- MgCdSi2As4 (I-4), temperature: 300, mass of: Cd, mass: 24.3: Boltzmann equation in the hybrid HSE06, with Cd's mass set to 24.3 average lattice thermal conductivity at 300 K from the Boltzmann transport equation (HSE06, mass of one element changed) 19.31 W/m-K, maximum directional κ_lat at T = 300 K from the phonon BTE with HSE06 force constants and an artificial mass for one element 19.34 W/m-K, smallest eigenvalue of κ_lat (HSE06, phonon BTE, T = 300 K, one element's mass altered) 19.24 W/m-K, κL,max/κL,min at 300 K (HSE06 phonon BTE, mass of one element altered) 1.00, average κL without isotope scattering at 300 K (HSE06 BTE, one element's mass modified) 19.47 W/m-K, average phonon linewidth-to-frequency ratio at 300 K from the HSE06 Boltzmann transport equation with the mass of one element altered 0.58 %
- CrRhF6 (R-3), temperature: 300, mass of: Rh, mass: 27.0: Boltzmann equation in the hybrid HSE06, with Rh's mass set to 27 (remark: without scattering by spins) average lattice thermal conductivity at 300 K from the Boltzmann transport equation (HSE06, mass of one element changed) 19.13 W/m-K, maximum directional κ_lat at T = 300 K from the phonon BTE with HSE06 force constants and an artificial mass for one element 25.28 W/m-K, smallest eigenvalue of κ_lat (HSE06, phonon BTE, T = 300 K, one element's mass altered) 16.06 W/m-K, κL,max/κL,min at 300 K (HSE06 phonon BTE, mass of one element altered) 1.57, average κL without isotope scattering at 300 K (HSE06 BTE, one element's mass modified) 19.15 W/m-K, a-axis lattice thermal conductivity at 300 K (BTE, HSE06, atomic mass of one element modified) 16.06 W/m-K